Compound, Space group, Method, Remark, Net moment [μB/formula unit]
α-zinc phosphate, -, r²SCAN, -, 0.00
La2 Li1 Mo1 O6, P21/c, r2SCANh, the magnetic order is undecided, 1.0
Ag1 Cl4 Nd1, I41/a, r2SCAN+rVV10, 4f moments left out, 0.00
Bi3 Te4, R-3m, r2SCAN+rVV10, -, 0.00
P1 S2 Se2 V1, P3m1, PBE+D3(BJ), another spin order may be lower, 0.84
Co2Sn3, C2/c, r²SCAN, -, 0.00
Pb1 S8 Zr4, R-3m, r2SCAN+rVV10, -, 0.00
Mg1 Mn1 Se2, R3m, HSE, not the ground state, 5.0
Fe1 O4 V1 Zn1, Imma, r2SCAN+U, -, 3.00
silicon diselenide, Fdd2, r2SCAN+rVV10, -, 0.00
Cs2 F6 Rh1, P-3m1, r²SCAN, another spin order may be lower, 1.00
Co3 Fe3 Ni2 Pt2, P4mm, GGA-PBEsol, another spin order may be lower, 15.49
Co1 In1 Mn1 O4, C2/c, r²SCAN, another spin order may be lower, 5.00
S1 Si1 Te1, P21/c, r2SCAN+D4, -, 0.00
phosphoryl fluoride, P-3m1, r2SCAN+rVV10, -, 0.00
F6 N1 O2 Pt1, Cmmm, r2SCAN+D3(BJ), -, 1.0
L12 triiron aluminide, -, DFT-LDA, -, 6.25
Ag1 Ni6 S8, R-3, r²SCAN, -, 2.46
F1 S15 Zn16, I-43m, r²SCAN, -, 0.00
In1 Mn1 N1 O1, Pmc21, r2SCAN+rVV10, not the ground state, 4.93
Bi1 Ca1 Pt1, F-43m, r2SCAN+rVV10, -, 0.00
Er1 Na1 O4 Si1, Pnma, HSE, 4f moments left out, 0.00
Cu2 Ga8 Sr1, I4/mmm, r²SCAN, -, 0.00
Ca2 Cu3 Mg2 Zn12, R-3m, r²SCAN, -, 0.00
Ge1 Ir2 Mn1, Fm-3m, WC, another spin order may be lower, 4.92
eta-Mo4Co2C, -, r²SCAN, -, 1.86
TiCoB4, Cmmm, GGA-PBE, -, 0.00
Am2 Mn1 O2 Se2, P-4m2, r²SCAN, -, 0.00
Mn1 Mo3, Pm-3n, r²SCAN, -, 0.00
Mn1 Ni6 Pt5, P4/mmm, WC, another spin order may be lower, 8.48
Al1 N1 Ti3, P63/mmc, GGA-PBE, -, 0.00
S7 Se1 Sn2 V2, P3m1, r2SCAN+rVV10, another spin order may be lower, 2.04